Calculated properties

| Formula | Space group | Theory | Unit cell volume (16 atoms) [Å³] |
|---|---|---|---|
| SnIn2S | I-42d, tetragonal | BEEF-vdW | 533.6 |